Calculated properties

| crystal | symmetry | system | functional | remark | result |
|---|---|---|---|---|---|
| Y₅Ru₂ | C2/c | - | DFT (r2SCAN) | - | electron phonon coupling lambda 0.50; three lowest branches share of lambda 16 %; superconducting temperature 0.79 K; superconducting temperature anisotropic 0.83 K; superconducting temperature by McMillan's formula 0.90 K; superconducting temperature by Allen and Dynes formula 0.92 K |
| CsSrH₂F | P4/mmm | - | MN15 | - | computed smallest direct gap 5.121 eV |
| ordered In₀.₇₅Ga₀.₂₅P₀.₇₅Sb₀.₂₅ | Pmm2 | - | mTASK | doubtful | hole mass (harmonic mean over directions) 0.332 m_e |
| Ca₂RuPdSn₄ | Amm2 | - | DFT (r2SCAN) | - | mean Bader charge (Ca) 1.37 e; mean Bader charge (Ru) -1.04 e; mean Bader charge (Pd) -1.08 e; mean Bader charge (Sn) -0.16 e |
| ordered CdTe₀.₂S₀.₈ | I4̄m2 | p-type conduction | r²SCAN+SOC | The undoped crystal's own electrons and holes change the coefficient by 10 μV/K or more up to 10¹⁸ per cm³ at 900 K, and the second set's often at heavier doping and lower temperature too. Those values hang on the gap, and on giving electrons and holes the same relaxation time. r2SCAN usually makes a gap too narrow. HSE06 gives these bands a gap of 1.21 eV | Seebeck coefficient at 600 K (doping 1e+18 per cm³) 662 μV/K; Seebeck coefficient at 600 K (doping 1e+19 per cm³) 466 μV/K; Seebeck coefficient at 600 K (doping 1e+20 per cm³) 281 μV/K; Seebeck coefficient at 600 K (doping 1e+21 per cm³) 97 μV/K |
| Hf₂NbMn | P4/mmm | - | DFT (r2SCAN) | - | reflectance (450 nm) 45 %; reflectance (550 nm) 50 %; reflectance (633 nm) 60 %; reflectance (650 nm) 61 % |
| AgAsF₆ (silver hexafluoroarsenate) | R3̄ | p-type conduction | HSE06+SOC | The holes are so heavy that they may hop rather than move in bands, which the calculation assumes | Seebeck coefficient at 900 K (doping 1e+18 per cm³) 901 μV/K; Seebeck coefficient at 900 K (doping 1e+19 per cm³) 702 μV/K; Seebeck coefficient at 900 K (doping 1e+20 per cm³) 504 μV/K; Seebeck coefficient at 900 K (doping 1e+21 per cm³) 303 μV/K |
| CrFeCoGa | F4̄3m | on the lattice of CrFeCoSi | PET-OMat-S (machine-learned potential) | - | lowest optical phonon at the zone centre (negative if imaginary) 202.9 cm⁻¹ |
| AgScMo₂O₈ | P3̄m1 | - | hybrid DFT (HSE06) | - | computed band gap 4.46 eV |
| ordered NaAuSe₀.₅S₀.₅ | Amm2 | - | r²SCAN shifted to the HSE06 gap | - | refractive index at long wavelengths 2.35; electronic permittivity 5.51; refractive index at 589 nm 2.50; birefringence at long wavelengths 0.458; birefringence at 589 nm 0.537; Abbe number 11 |
| Hf3TiSi4 | Pm | - | DFT (r2SCAN) | - | resistivity times mean free path along worst axis 36.4 ×10⁻¹⁶ Ω m² |
| Ta₄AuGaC₂ | P6̄m2 | - | DFT (r2SCAN) | - | states at the Fermi level 0.34 per eV per atom |
| VCrC | P3m1 | - | DFT (r2SCAN) | - | formation energy -0.25 eV/atom |
| Mg₄Rh₂PdAg | R3̄m | - | DFT (r2SCAN) | - | shear modulus 51.5 GPa; Young's modulus 133 GPa; Poisson ratio 0.29; density 6.92 g/cm³; hydrostatic bulk modulus 108 GPa; universal anisotropy index 0.71 |
| Cs₂TiW₃O₁₂ | R3̄m | - | r²SCAN shifted to the HSE06 gap | - | onset of direct absorption at 1 per μm 4.08 eV; computed onset above band gap 0.23 eV; onset of direct absorption at 10 per μm 4.60 eV; direct absorption at 589 nm 0.00 per μm; efficiency of an ideal solar cell 0.5 μm thick by direct absorption 0.0 % |
| AgOF (111̄) | P1̄ | AgOF termination above AgOF | DFT (r2SCAN) | - | surface energy 0.24 J/m2 |
| La₂AgZn | Pmm2 | - | DFT (r2SCAN) | - | interband ε2 (3 eV) 8.2; interband ε2 (5 eV) 5.1 |
| RbK2ScV2O8 | P-3m1 | - | DFT (r2SCAN) | - | electrons per atom (filled shells, Rb 4p) 6.0; band centre from the valence band top (filled shells, Rb 4p) -8.46 eV; electrons per atom (filled shells, K 3p) 6.0; band centre from the valence band top (filled shells, K 3p) -11.34 eV; electrons per atom (filled shells, Sc 3d) 1.2; band centre from the valence band top (filled shells, Sc 3d) -2.66 eV |
| KTlPu₂Cl₈ | P2/m | - | r²SCAN+rVV10 | - | effective density of valence states at 300 K 2.9e+20 per cm³; distance to the next valence band of its spin 0.00 eV; distance to the valence top of the other spin 1.03 eV |
| NaAcNbN₃ | C2/c | - | DFT (r2SCAN) | - | electron effective mass 0.55 m_e |
| Mg₃ZnHg₂S₄Se₂ | P1 | - | DFT (r2SCAN) | - | formation energy -1.02 eV/atom |
| HfVRhAl | F4̄3m | - | DFT (r2SCAN) | - | other spins edge below the valence band top 0.44 eV; other spins edge above the conduction band bottom 0.24 eV |
| Li₂ThP₂ | P3̄m1 | at 600 K | DFT (r2SCAN) | - | lattice thermal conductivity (a) 4.0 W/(m K); lattice thermal conductivity (b) 4.0 W/(m K); lattice thermal conductivity (c) 2.4 W/(m K) |
| LiCoPO₄ (lithium cobalt phosphate) | C2/c | - | r²SCAN+U | - | mean Bader basin volume (Li) 3.1 Å³; mean Bader basin volume (Co) 9.1 Å³; mean Bader basin volume (P) 2.8 Å³; mean Bader basin volume (O) 13.4 Å³ |
| K₃Np₂PuTe₆ | C2/m | - | r²SCAN+rVV10 | - | mean Bader basin volume (K) 22.4 Å³; mean Bader basin volume (Np) 24.1 Å³; mean Bader basin volume (Pu) 23.7 Å³; mean Bader basin volume (Te) 50.1 Å³ |
| ordered Cu₄Te₀.₅S₂.₅ | F4̄3m | - | DFT (r2SCAN) | - | field gradient Vzz (Te) 0.00 ×10²¹ V/m² |
| Sc2O3 | R-3c | at 600 K | DFT (r2SCAN) | - | lattice thermal conductivity (a) 7.4 W/(m K); lattice thermal conductivity (b) 7.4 W/(m K); lattice thermal conductivity (c) 7.2 W/(m K) |
| Mn₂PtNi₃ | P4/mmm | - | OFR2 | - | density of states within about 0.4 eV of the Fermi level 1.082 states/eV per atom; spin polarisation near the Fermi level 13.38 %; largest spin moment on one atom 3.360 μB |
| BaLa3Pd | Pm-3m | on the lattice of BaSr3Pd | TPSS | - | density of states within about 0.2 eV of the Fermi level 2.389 states/eV per atom |
| Ba₇Sc(BO₃)₆ | R3̄ | - | DFT (r2SCAN) | - | field gradient Vzz (Sc) 1.37 ×10²¹ V/m²; field gradient's asymmetry (Sc) 0.00; quadrupole coupling size (Sc) 7.28 MHz; highest NQR line (Sc) 1.56 MHz; field gradient Vzz (B) 2.62 ×10²¹ V/m²; field gradient's asymmetry (B) 0.17 |
| Sr₂AlNbO₆ (strontium aluminum niobate) | I4/m | -1.2% uniaxial strain along [110] | DSH+SOC | - | computed band gap 5.80 eV |
| CaGa₄S₇ | Pmn2₁ | - | DFT (r2SCAN) | - | electrons per atom (filled shells, Ga 4s) 1.0; band centre from the valence band top (filled shells, Ga 4s) -7.18 eV; electrons per atom (filled shells, Ga 4p) 1.7; electrons per atom (filled shells, S 3p) 4.7; band centre from the valence band top (filled shells, S 3p) -1.92 eV |